Calculated properties

According to r²SCAN+D3(BJ), LaYCu2O6 in R32 has a unit cell volume (hexagonal axes, 30 atoms) of 328.9 Å³.

At the GGA-PBE level, TiNiGe2Si2 in F222 shows a unit cell volume (24 atoms) of 349.9 Å³.

At the r²SCAN level, TaNbCo4 in P-3m1 shows a unit cell volume of 155.6 Å³ and a number of atoms in the cell of 12.

According to rigid-ion Morse (force field), Sr3CaAl6O13 in R3m has a unit cell volume (hexagonal axes) of 1085 Å³, a number of formula units Z of 3 and a volume per atom of 15.73 Å³.

According to r²SCAN, AgCu5Sn2 in Pmm2 has a unit cell volume of 119.5 Å³ and a number of atoms in the cell of 8.

According to BLYP, YNiIn2 in Cmcm has a unit cell volume (Z = 4) of 353.3 Å³.

According to r²SCAN+rVV10, Ba7O6 in P-3m1 has a unit cell volume (Z = 1) of 305.0 Å³.

At the SCAN+rVV10 level, InGa3N3As in P3m1 (remark: doubtful: the cell isn't fully relaxed) shows a unit cell volume (8 atoms) of 118.8 Å³.

According to r²SCAN, Pd4ZnAg2 in Immm has a unit cell volume (Z = 2) of 214.7 Å³.

At the GGA-PBEsol level, CSn7 in P-43m shows a unit cell volume of 233.5 Å³ and a number of atoms in the cell of 8.

At the r²SCAN level, Sc2HfInB4 in P-6m2 shows a unit cell volume of 104.9 Å³, a number of atoms in the cell of 8 and a volume per atom of 13.11 Å³.

At the GGA-PBEsol level, K3Na in Fm-3m shows a unit cell volume of 967.0 Å³ and a number of formula units Z of 4.

According to SevenNet-0 (machine-learned potential), MnPd2PtNi4 in P4/mmm has a unit cell volume of 102.5 Å³, a number of atoms in the cell of 8 and a volume per atom of 12.81 Å³.

According to r²SCAN, ZrTiBCAs in P-3m1 has a unit cell volume of 144.8 Å³ and a number of atoms in the cell of 10.

According to SevenNet-0 (machine-learned potential), CaGeIn4Se8 in R3m has a unit cell volume (hexagonal axes) of 1215 Å³, a number of atoms in the cell of 42 and a volume per atom of 28.94 Å³.

According to r²SCAN, Ca4Fe5Ni6 in P-62m has a unit cell volume of 252.3 Å³ and a number of atoms in the cell of 15.